Calculated properties

C<sub>4</sub>H<sub>8</sub>Br<sub>2</sub>O<sub>2</sub>Zn in P2<sub>1</sub>/c / r2SCAN+rVV10 / elastic modulus c<sub>44</sub>: 12.2 GPa / elastic modulus c<sub>55</sub>: 9.9 GPa / elastic modulus c<sub>66</sub>: 7.1 GPa / elastic modulus c<sub>15</sub>: -0.3 GPa / elastic modulus c<sub>25</sub>: 0.9 GPa / elastic modulus c<sub>35</sub>: 1.5 GPa
Ni<sub>2</sub>PtS<sub>4</sub> in Imma / DFT-r2SCAN / elastic modulus c<sub>11</sub>: 159 GPa / elastic modulus c<sub>12</sub>: 67.6 GPa / elastic modulus c<sub>13</sub>: 76.4 GPa / elastic modulus c<sub>22</sub>: 176 GPa / elastic modulus c<sub>23</sub>: 68.9 GPa / elastic modulus c<sub>33</sub>: 160 GPa
Mo2Ir3Zn in P4/mmm / DFT-r2SCAN / elastic modulus c<sub>11</sub>: 557 GPa / elastic modulus c<sub>12</sub>: 111 GPa / elastic modulus c<sub>13</sub>: 211 GPa / elastic modulus c<sub>33</sub>: 389 GPa / elastic modulus c<sub>44</sub>: 180 GPa / elastic modulus c<sub>66</sub>: 112 GPa
magnesium hexafluoroantimonate in C2 / r2SCAN+rVV10 and r2SCAN / elastic modulus c<sub>46</sub>: -3.0 GPa
Na<sub>3</sub>B<sub>3</sub>O<sub>4</sub>(OH)<sub>4</sub> in Cc / DFT-r2SCAN / elastic modulus c<sub>44</sub>: 19.5 GPa / elastic modulus c<sub>55</sub>: 31.1 GPa / elastic modulus c<sub>66</sub>: 20.9 GPa / elastic modulus c<sub>15</sub>: 10.8 GPa / elastic modulus c<sub>25</sub>: -5.9 GPa / elastic modulus c<sub>35</sub>: -1.7 GPa
Sc6PTe3S2 in C2/m / DFT-r2SCAN / elastic modulus c<sub>44</sub>: 63.3 GPa / elastic modulus c<sub>55</sub>: 62.8 GPa / elastic modulus c<sub>66</sub>: 52.3 GPa / elastic modulus c<sub>15</sub>: -17.7 GPa / elastic modulus c<sub>25</sub>: 17.8 GPa / elastic modulus c<sub>35</sub>: 0.2 GPa
La<sub>4</sub>RhSi<sub>3</sub> in Pmm2 / DFT-r2SCAN / elastic modulus c<sub>44</sub>: 26.5 GPa / elastic modulus c<sub>55</sub>: 12.9 GPa / elastic modulus c<sub>66</sub>: 42.9 GPa
Sc<sub>6</sub>CuSe<sub>2</sub> in P-62m / DFT-r2SCAN / elastic modulus c<sub>11</sub>: 138 GPa / elastic modulus c<sub>12</sub>: 64.5 GPa / elastic modulus c<sub>13</sub>: 48.0 GPa / elastic modulus c<sub>33</sub>: 125 GPa / elastic modulus c<sub>44</sub>: 64.4 GPa